{"compound": "Mo (110)/MgCO3 (10−14) (calcite type) interface", "method": "r2SCAN+rVV10 with HSE06 band edges", "electron barrier [eV]": 2.27}
{"compound": "a-Ti0.9Mg0.1O1.9/InP stack", "method": "r2SCAN with hybrid band edges", "remark": "a learned potential made the glass; this method failed its lab check", "electron barrier [eV]": 1.153, "hole barrier [eV]": 2.168}
{"compound": "orthorhombic LaYO3 (100) contacted by hexagonal MoC (10-10)", "method": "r2SCAN+rVV10 with HSE06 band edges", "remark": "this method failed a lab check: a barrier's change between two metals on one substrate", "electron barrier [eV]": 2.93, "hole barrier [eV]": 3.43}
{"compound": "α-Ga2O3 (0001) with an YCo3 overlayer", "method": "r2SCAN with HSE06 band edges", "remark": "this method failed its lab check", "electron barrier [eV]": 0.34, "hole barrier [eV]": 4.28}
{"compound": "Au (111)/CaO (001) (rock salt type) interface", "method": "r2SCAN+rVV10 with HSE06 band edges", "electron barrier [eV]": 3.51}
{"compound": "chalcopyrite AgGaTe2 (101) contacted by trigonal PtSe2 (0001)", "method": "r2SCAN+rVV10 with HSE06 band edges", "remark": "this method failed a lab check: a barrier's change between two metals on one substrate", "electron barrier [eV]": 0.82, "hole barrier [eV]": 0.23}
{"compound": "Si (111) with a Ti5Si3 overlayer, with Hf segregated at the interface", "method": "r2SCAN with HSE06 band edges", "remark": "this method failed its lab check", "electron barrier [eV]": 0.33, "hole barrier [eV]": 0.79}
{"compound": "IrGe on Si(111)", "method": "r2SCAN with HSE06 band edges", "electron barrier [eV]": 0.69, "hole barrier [eV]": 0.43}
{"compound": "orthorhombic SiSe2 (100) contacted by rhombohedral Bi4Se3 (0001)", "method": "r2SCAN+rVV10 with HSE06 band edges", "remark": "this method failed a lab check: a barrier's change between two metals on one substrate", "electron barrier [eV]": 0.795, "hole barrier [eV]": 1.86}
{"compound": "trigonal TiS2 (0001) contacted by hexagonal SrPd5 (0001)", "method": "r2SCAN+rVV10 with HSE06 band edges", "remark": "this method failed a lab check: a barrier's change between two metals on one substrate", "electron barrier [eV]": 0.25, "hole barrier [eV]": 0.36}
{"compound": "cubic GaAs (110) contacted by α2-Ti3Al (0001)", "method": "r2SCAN+rVV10 with HSE06 band edges", "remark": "this method failed a lab check: a barrier's change between two metals on one substrate", "electron barrier [eV]": 0.449, "hole barrier [eV]": 0.856}
{"compound": "a-Hf0.9Be0.1O1.9/4H-SiC stack", "method": "r2SCAN with hybrid band edges", "remark": "a learned potential made the glass; this method failed a lab check: barrier for electrons", "electron barrier [eV]": 0.792}
{"compound": "TiC on AlN(000-1)", "method": "r2SCAN with HSE06 band edges", "remark": "this method failed its lab check", "electron barrier [eV]": 0.29, "hole barrier [eV]": 5.32}
{"compound": "Im-3m Na(110) on Fd-3m Ca2Nb2O7(110)", "method": "r2SCAN+rVV10 with HSE06 band edges", "remark": "this method failed a lab check: a barrier's change between two metals on one substrate", "electron barrier [eV]": 0.122, "hole barrier [eV]": 2.81}
{"compound": "rhombohedral MgPSe3 (0001) contacted by A15 Nb3Te (111)", "method": "r2SCAN+rVV10 with HSE06 band edges", "remark": "this method failed a lab check: a barrier's change between two metals on one substrate", "electron barrier [eV]": 1.22, "hole barrier [eV]": 1.79}
{"compound": "Mo (110)/YAlO3 (100) (orthorhombic perovskite type) interface", "method": "r2SCAN+rVV10 with HSE06 band edges", "electron barrier [eV]": 2.99}
{"compound": "ZrTe2/ML GeS contact", "method": "r2SCAN+rVV10 with HSE06 band edges", "remark": "this method failed a lab check: a barrier's change between two contacts, against spectra", "electron barrier [eV]": 1.776, "hole barrier [eV]": 0.623}
{"compound": "InP (001) with a MgAg overlayer", "method": "r2SCAN with HSE06 band edges", "remark": "this method failed its lab check", "electron barrier [eV]": 0.22, "hole barrier [eV]": 1.11}
{"compound": "Pt(111) on SrO(001) (rock salt structure)", "method": "r2SCAN+rVV10 with HSE06 band edges", "electron barrier [eV]": 3.19}
{"compound": "Fm-3m PaAs(100) on C2/m As2Te3(100)", "method": "r2SCAN+rVV10 with HSE06 band edges", "remark": "this method failed a lab check: a barrier's change between two metals on one substrate", "electron barrier [eV]": -0.10, "hole barrier [eV]": 0.76}
{"compound": "SiGe (110) with a CaAu5 overlayer", "method": "r2SCAN with HSE06 band edges", "remark": "this method failed its lab check", "electron barrier [eV]": 0.80, "hole barrier [eV]": 0.24}
{"compound": "Pt3Sn(111) on GaN(11−20) (wurtzite structure)", "method": "r2SCAN+rVV10 with HSE06 band edges", "electron barrier [eV]": 1.58}
{"compound": "X1-La2SiO5 (010) contacted by β-Ta2N (0001)", "method": "r2SCAN+rVV10 with HSE06 band edges", "remark": "this method failed a lab check: a barrier's change between two metals on one substrate", "electron barrier [eV]": 1.94, "hole barrier [eV]": 4.31}
{"compound": "α-Ga2O3 (11-20) with a VH2 overlayer", "method": "r2SCAN with HSE06 band edges", "remark": "this method failed its lab check", "electron barrier [eV]": 0.73, "hole barrier [eV]": 3.89}